{"compound": "Ca2 Na1 O1 Sb1", "space_group": "P4/mmm, tetragonal", "method": "mBEEF", "calculated E_g [eV]": 1.19}
{"compound": "Bi1 Nb3 O10", "space_group": "P-1, triclinic", "method": "HSE06 hybrid DFT", "calculated E_g [eV]": 2.74}
{"compound": "diyttrium carbide electride", "space_group": "R-3m, rhombohedral", "system": "[11-20], [1-100] shear strain component = +1.5%", "method": "r²SCAN+SOC", "calculated E_g [eV]": 0.00, "expt.": "unstrained Y2C (R-3m): band gap 0 eV (metallic, no gap)"}
{"compound": "PdNbSe", "space_group": "P213", "method": "r2SCAN meta-GGA", "calculated E_g [eV]": 0.00}
{"compound": "Cu1 Se2 Y1", "space_group": "R-3m, rhombohedral", "method": "DFT-LDA", "calculated E_g [eV]": 1.28}
{"compound": "C10 Cd1 Mn2 O10", "space_group": "P-1, triclinic", "method": "CAM-B3LYP", "calculated E_g [eV]": 6.95}
{"compound": "La6MgAg5", "space_group": "Immm", "method": "r2SCAN meta-GGA", "calculated E_g [eV]": 0.00}
{"compound": "Nb2RuCo3", "space_group": "R-3m", "method": "TASK", "calculated E_g [eV]": 0.00}
{"compound": "Ag2 Mg1 Pt5(100)", "space_group": "I4/mmm, tetragonal", "system": "film thickness 5.9 Å", "method": "DFT (PBEsol)", "calculated E_g [eV]": 0.00}
{"compound": "Ge3 O12 Si1 Zn4", "space_group": "Cm, monoclinic", "system": "+3% (010) biaxial strain, out-of-plane dimension fixed", "method": "GW (G0W0@PBEsol)", "calculated E_g [eV]": 5.20}
{"compound": "Fe3 Ge2 Mn3", "space_group": "P-6m2, hexagonal", "method": "r2SCAN meta-GGA", "calculated E_g [eV]": 0.00}
{"compound": "Bi1 Ru2 Sc1(110)", "space_group": "Fm-3m, cubic", "system": "film thickness 9.1 Å", "method": "DFT (PBEsol)", "calculated E_g [eV]": 0.00}
{"compound": "La1 Ni1 Ti2", "space_group": "P4/mmm, tetragonal", "method": "HISS+SOC", "calculated E_g [eV]": 0.00}
{"compound": "Br4 Hg1 K1 Rb1", "space_group": "P21/m, monoclinic", "method": "HSE06 hybrid DFT", "calculated E_g [eV]": 3.42}
{"compound": "Ac2 S6 Tl1 U1", "space_group": "R3, rhombohedral", "method": "HSE06 hybrid DFT", "calculated E_g [eV]": 1.82}
{"compound": "cheremnykhite (Pb3Zn3V2TeO14)", "method": "GW (G0W0@r²SCAN)", "calculated E_g [eV]": 4.83, "expt.": "band gap 3.68 eV (trigonal)"}